When Al₅TaTi₆ [Cmmm] is calculated with r²SCAN, the interband ε2 (3 eV) is 15 and the interband ε2 (5 eV) is 6.6.
We ran r²SCAN on NdRu₂Si₂ [I4/mmm] and found that its interband ε2 (3 eV) is 11 and its interband ε2 (5 eV) is 10.
We ran r²SCAN on AsCoZn [P4/nmm] and found that its interband ε2 (0.5 eV) is 55, its interband ε2 (0.75 eV) is 26, its interband ε2 (1 eV) is 14, its interband ε2 (1.25 eV) is 12, its interband ε2 (1.5 eV) is 10 and its interband ε2 (2 eV) is 12.
When Zr2Ni2Ga [Immm] is calculated with r²SCAN, the interband ε2 (0.5 eV) is 73, the interband ε2 (0.75 eV) is 57, the interband ε2 (1 eV) is 46, the interband ε2 (1.25 eV) is 32, the interband ε2 (1.5 eV) is 24 and the interband ε2 (2 eV) is 17.
When AgCu₆Pt [P4/mmm] is calculated with r²SCAN, the interband ε2 (0.5 eV) is 70, the interband ε2 (0.75 eV) is 81, the interband ε2 (1 eV) is 41, the interband ε2 (1.25 eV) is 24, the interband ε2 (1.5 eV) is 18 and the interband ε2 (2 eV) is 13.
When ThCr2Si2-type KNi₂Se₂ is calculated with r²SCAN, the interband ε2 (3 eV) is 0.43 and the interband ε2 (5 eV) is 4.8.
We ran r2SCAN+rVV10 on BaLaMn₂Se₅ [P4/mmm] and found that its interband ε2 (0.5 eV) is 0.16, its interband ε2 (0.75 eV) is 0.80, its interband ε2 (1 eV) is 0.71, its interband ε2 (1.25 eV) is 0.65, its interband ε2 (1.5 eV) is 1.0 and its interband ε2 (2 eV) is 2.2.
We ran r²SCAN on AlInY₆ [P4/mmm] and found that its interband ε2 (0.5 eV) is 37, its interband ε2 (0.75 eV) is 34, its interband ε2 (1 eV) is 33, its interband ε2 (1.25 eV) is 35, its interband ε2 (1.5 eV) is 37 and its interband ε2 (2 eV) is 13.
We ran r²SCAN on Au₅Eu [P6/mmm] and found that its interband ε2 (0.5 eV) is 78, its interband ε2 (0.75 eV) is 39, its interband ε2 (1 eV) is 19, its interband ε2 (1.25 eV) is 12, its interband ε2 (1.5 eV) is 9.4 and its interband ε2 (2 eV) is 10.
When IrSr₂Zn [Amm2] is calculated with r²SCAN, the interband ε2 (0.5 eV) is 17, the interband ε2 (0.75 eV) is 21, the interband ε2 (1 eV) is 28, the interband ε2 (1.25 eV) is 18, the interband ε2 (1.5 eV) is 16 and the interband ε2 (2 eV) is 13.
We ran r²SCAN on AgCu₂Mg₂Zn₅ [P4/mbm] and found that its interband ε2 (0.5 eV) is 130, its interband ε2 (0.75 eV) is 91, its interband ε2 (1 eV) is 65, its interband ε2 (1.25 eV) is 46, its interband ε2 (1.5 eV) is 35 and its interband ε2 (2 eV) is 17.
We ran r2SCAN+rVV10 on AgBr₉Cs₃Tl₂ [P3̄m1] and found that its interband ε2 (0.5 eV) is 0.01, its interband ε2 (0.75 eV) is 2.5, its interband ε2 (1 eV) is 3.9, its interband ε2 (1.25 eV) is 2.7, its interband ε2 (1.5 eV) is 3.3 and its interband ε2 (2 eV) is 4.8.
When Au₃Ba₃Pt₂ [Cmcm] is calculated with r²SCAN, the interband ε2 (0.5 eV) is 28, the interband ε2 (0.75 eV) is 26, the interband ε2 (1 eV) is 17, the interband ε2 (1.25 eV) is 13, the interband ε2 (1.5 eV) is 15 and the interband ε2 (2 eV) is 11.
We ran r²SCAN on Hg₄LiMgSc₂ [R3̄m] and found that its interband ε2 (0.5 eV) is 58, its interband ε2 (0.75 eV) is 47, its interband ε2 (1 eV) is 36, its interband ε2 (1.25 eV) is 18, its interband ε2 (1.5 eV) is 13 and its interband ε2 (2 eV) is 12.
When Ca₃GaIn₂Mg₃ [P6̄2m] is calculated with r²SCAN, the interband ε2 (3 eV) is 7.7 and the interband ε2 (5 eV) is 3.4.
We ran r²SCAN on InPd₂Sc₆ [Immm] and found that its interband ε2 (0.5 eV) is 67, its interband ε2 (0.75 eV) is 44, its interband ε2 (1 eV) is 39, its interband ε2 (1.25 eV) is 33, its interband ε2 (1.5 eV) is 27 and its interband ε2 (2 eV) is 17.
When FeV₃ [P4/mmm] is calculated with r²SCAN, the interband ε2 (0.5 eV) is 54, the interband ε2 (0.75 eV) is 53, the interband ε2 (1 eV) is 42, the interband ε2 (1.25 eV) is 37, the interband ε2 (1.5 eV) is 35 and the interband ε2 (2 eV) is 25.
When Ba₂CoO₆Rh [I4/mmm] is calculated with r2SCAN+U, the interband ε2 (0.5 eV) is 2.0, the interband ε2 (0.75 eV) is 4.9, the interband ε2 (1 eV) is 3.1, the interband ε2 (1.25 eV) is 4.8, the interband ε2 (1.5 eV) is 9.1 and the interband ε2 (2 eV) is 8.3.
When AlLaScZn [F4̄3m] is calculated with r²SCAN, the interband ε2 (0.5 eV) is 38, the interband ε2 (0.75 eV) is 23, the interband ε2 (1 eV) is 28, the interband ε2 (1.25 eV) is 26, the interband ε2 (1.5 eV) is 28 and the interband ε2 (2 eV) is 23.
We ran r²SCAN on Ca₈LaPt₆ [R3̄] and found that its interband ε2 (0.5 eV) is 57, its interband ε2 (0.75 eV) is 45, its interband ε2 (1 eV) is 37, its interband ε2 (1.25 eV) is 25, its interband ε2 (1.5 eV) is 15 and its interband ε2 (2 eV) is 5.4.
We ran r²SCAN on As₂AuPd₇ [I4/mmm] and found that its interband ε2 (3 eV) is 12 and its interband ε2 (5 eV) is 5.2.
We ran r²SCAN on Ni2ZrAl [Fm-3m] and found that its interband ε2 (3 eV) is 15 and its interband ε2 (5 eV) is 13.
When Ti₈Zn [I4/mmm] is calculated with r²SCAN, the interband ε2 (3 eV) is 16 and the interband ε2 (5 eV) is 5.5.
When SrCoGe3 [I4mm] is calculated with r²SCAN, the interband ε2 (0.5 eV) is 48, the interband ε2 (0.75 eV) is 37, the interband ε2 (1 eV) is 57, the interband ε2 (1.25 eV) is 40, the interband ε2 (1.5 eV) is 22 and the interband ε2 (2 eV) is 17.
We ran r²SCAN on AsCoNb₄ [P4/mcc] and found that its interband ε2 (3 eV) is 22 and its interband ε2 (5 eV) is 12.
We ran r²SCAN on Al₂Ga₂Mg [C2/c] and found that its interband ε2 (3 eV) is 7.6 and its interband ε2 (5 eV) is 1.6.
We ran r²SCAN on Ca₂Ni₁₂Si₇ [P6̄] and found that its interband ε2 (3 eV) is 9.9 and its interband ε2 (5 eV) is 7.6.
When Al₂AuPdTi₂ [P6̄m2] is calculated with r²SCAN, the interband ε2 (0.5 eV) is 33, the interband ε2 (0.75 eV) is 33, the interband ε2 (1 eV) is 33, the interband ε2 (1.25 eV) is 27, the interband ε2 (1.5 eV) is 23 and the interband ε2 (2 eV) is 20.
We ran r²SCAN on MoPdPt [Pmmn] and found that its interband ε2 (0.5 eV) is 44, its interband ε2 (0.75 eV) is 48, its interband ε2 (1 eV) is 56, its interband ε2 (1.25 eV) is 43, its interband ε2 (1.5 eV) is 37 and its interband ε2 (2 eV) is 35.
We ran r²SCAN on CaPd2In5 [Immm] and found that its interband ε2 (3 eV) is 10 and its interband ε2 (5 eV) is 4.6.
When Ca3Pt2Si4 [C2/m] is calculated with r²SCAN, the interband ε2 (0.5 eV) is 22, the interband ε2 (0.75 eV) is 25, the interband ε2 (1 eV) is 22, the interband ε2 (1.25 eV) is 12, the interband ε2 (1.5 eV) is 10 and the interband ε2 (2 eV) is 13.
We ran r²SCAN on Mg₂ScSr [P4/mmm] and found that its interband ε2 (3 eV) is 5.8 and its interband ε2 (5 eV) is 3.2.